Calculated properties

compound & space group & theory & result \\
\hline
V$_{2}$WCr$_{2}$ & R$\bar{3}$m, rhombohedral & PBEsol & volume of the unit cell (hexagonal axes) 191.1 Å³; number of atoms in the cell 15; volume per atom 12.74 Å³ \\
β-silicon carbide & - & PBE & volume of the unit cell (Z = 4) 83.90 Å³ \\
ScAlN2 & P3m1 & PBEsol & volume of the unit cell (4 atoms) 48.93 Å³ \\
Y5SiS4 & I4/m & r²SCAN & volume of the unit cell 439.6 Å³; number of atoms in the cell 20; volume per atom 21.98 Å³ \\
4H diamond (carbon) & P6$_{3}$/mmc, hexagonal & r2SCAN+D3 & volume of the unit cell 44.88 Å³; number of atoms in the cell 8; volume per atom 5.610 Å³ \\
ordered Sn$_{0.75}$Ge$_{0.25}$Se & Cmc2$_{1}$, orthorhombic & r2SCAN+rVV10 & volume of the unit cell 845.4 Å³; number of atoms in the cell 32 \\
ZrRh$_{6}$Al & P4/mmm, tetragonal & PBEsol & volume of the unit cell 113.9 Å³; number of formula units Z 1; volume per atom 14.23 Å³ \\
Cu2MgO4 & P2/c & r²SCAN & volume of the unit cell (Z = 2) 152.0 Å³ \\
PtBe$_{8}$Ge$_{7}$As$_{16}$ & I$\bar{4}$, tetragonal & r²SCAN & volume of the unit cell (64 atoms) 1264 Å³; volume per atom 19.75 Å³ \\
Hf2Zr6Pd3Ag & P4/mmm & r²SCAN & volume of the unit cell (Z = 1) 241.9 Å³ \\
Sc2FeZnC & C2/m & r²SCAN & volume of the unit cell (Z = 2) 149.7 Å³ \\
wolframite-type zinc molybdate & - & PBEsol & volume of the unit cell (12 atoms) 130.1 Å³; volume per atom 10.84 Å³ \\